Computed values

Calculations on MgZnGe$_{2}$As$_{4}$ [I-4] with PET-OMAD-S (machine-learned potential) yield a ΔH$_{f}$ of -0.17 eV atom⁻¹.

With r2SCAN, we obtain for La$_{3}$In$_{2}$Ga [P-3m1] an unsigned quadrupole coupling constant (QCC) of Ga of 7.27 MHz and a max. NQR freq. (Ga) of 3.64 MHz.

Calculations on LaScRh [P4/nmm] with r2SCAN (remark: elastically unstable) yield an elastic stiffness C11 of 89.2 GPa, an elastic stiffness C12 of 58.2 GPa, an elastic stiffness C13 of 64.2 GPa, an elastic stiffness C33 of 117 GPa, an elastic stiffness C44 of -10.0 GPa and an elastic stiffness C66 of 23.8 GPa.

Calculations on K$_{3}$PO$_{3}$S [P2$_{1}$/m] with r2SCAN yield an energy above the convex hull of 0.0 meV per atom, an atomization energy per atom of 4.30 eV atom⁻¹ and a density of 2.46 g/cm3.

With r2SCAN with spin–orbit coupling, we obtain for electron transport in rock-salt yttrium(III) phosphide (remark: The undoped crystal's own electrons and holes change the coefficient by 10 μV/K or more up to 10²⁰ per cm³ at 300 K, up to 10²⁰ at 600 K and up to 10²⁰ at 900 K, and the second set's often at heavier doping and lower temperature too. Those values hang on the overlap, and on giving electrons and holes the same relaxation time. r2SCAN can close a real gap. HSE06 gives these bands no gap) an absolute Seebeck coefficient S(T = 300 K) at doping level N = 1e+18 cm⁻³ of -6 uV/K, an absolute Seebeck coefficient S(T = 300 K) at doping level N = 1e+19 cm⁻³ of -6 uV/K, an absolute Seebeck coefficient S(T = 300 K) at doping level N = 1e+20 cm⁻³ of -8 uV/K and an absolute Seebeck coefficient S(T = 300 K) at doping level N = 1e+21 cm⁻³ of -18 uV/K.

With r2SCAN, we obtain for BaCaZnSn [F-43m] a modulus of rigidity (G) of 20.9 GPa, an E of 51.4 GPa, a Poisson's coefficient ν of 0.23, a density of 4.71 g/cm3, a hydrostatic bulk modulus of 31.5 GPa and an A$_{U}$ of 0.01.

Calculations on Y$_{3}$Pt$_{2}$Si$_{3}$ [Cmcm] with r2SCAN yield a CIE L* of 73, a CIELAB red-green coordinate a* of 4, a CIELAB b* of 2 and a CIELAB chroma C* of 5.

Calculations on BaAu$_{9}$Zn$_{3}$ [C2/m] with r2SCAN yield an absorption cross section per particle volume (C$_{abs}$/V) for a small sphere immersed in water, 400 to 700 nm of 25 μm²/μm³ and an absorption cross section per particle volume (C$_{abs}$/V) for a small sphere immersed in water, 700 to 1350 nm of 3.4 μm²/μm³.